{"formula": "Fr3RhCl6", "sg": "C2/m, #12", "xc": "r2SCAN+rVV10", "nearest neighbours (Rh–Cl) [Å]": 2.35, "nearest neighbours (Fr–Cl) [Å]": 3.28}
{"formula": "alpha-Al2O3", "case": "vacancy-Cl pair (Va_O–Cl_O)", "xc": "HSE06", "binding energy (positive if they attract) (Cl_O(+1) + v_O(+2) → Cl_O–v_O(+3)) [eV]": -0.35, "binding energy (positive if they attract) (Cl_O(+1) + v_O(+1) → Cl_O–v_O(+2)) [eV]": -0.21, "binding energy (positive if they attract) (Cl_O(+1) + v_O(0) → Cl_O–v_O(+1)) [eV]": 0.29, "binding energy (positive if they attract) (Cl_O(+1) + v_O(-1) → Cl_O–v_O(0)) [eV]": 1.56}
{"formula": "Ag2HgSF2", "sg": "Cmcm", "xc": "r2SCAN", "mean Bader basin volume (Ag) [Å³]": 21.5, "mean Bader basin volume (Hg) [Å³]": 20.8, "mean Bader basin volume (S) [Å³]": 21.9, "mean Bader basin volume (F) [Å³]": 14.2}
{"formula": "CrN", "sg": "F-43m", "case": "(110) surface", "xc": "r2SCAN", "work function [eV]": 4.01}